DFT results

r²SCAN+U run on Cr3Mn3O8 (C2/m) finished: isochoric specific heat at 298 K = 0.580 J/(g K)
r²SCAN run on Ti8O13 (R-3) finished: density = 4.08 g/cm³, energy above competing phases = 29 meV/atom, cohesive energy = 6.73 eV/atom
HSE06 run on Cu2ZnSiSe3S (Cm), (11-1) surface, ending in half a plane of Zn over S, from the bulk band edges finished: surface electron affinity = 3.96 eV
HSE06 run on CuTi6Te2, film, in (10-10) orientation,, slab thickness of about 12 Å, surface indexed in the ordered cell (remark: doubtful: the cells may be in different spin or electronic states, so their differences needn't come from the stated change) finished: work function = 3.73 eV
r²SCAN shifted to the HSE06 gap run on Na2SHBr (P21/m) finished: onset of direct absorption at 1 per μm = 4.70 eV, calculated onset above band gap = 0.21 eV, onset of direct absorption at 10 per μm = 5.86 eV, direct absorption at 589 nm = 0.00 per μm, efficiency of an ideal solar cell 0.5 μm thick by direct absorption = 0.0 %
r²SCAN run on SnRhRuFe (F-43m), 99Ru Mössbauer parameters finished: isomer shift against Ru metal (Ru) = -0.61 mm/s, quadrupole coupling (Ru) = 0.00 mm/s
r²SCAN run on ordered Ta0.25Nb0.75C (Cmmm) finished: interband ε2 (3 eV) = 8.0, interband ε2 (5 eV) = 13
r²SCAN run on NdPdP (P63/mmc) finished: plasma energy = 2.8 eV, root mean square Fermi speed = 0.46 ×10⁶ m/s, states of both spins at Fermi level = 0.29 per eV per atom, electron phonon coupling lambda = 0.26, transport electron phonon coupling = 0.30, phonon energy below which half of the transport coupling lies = 17 meV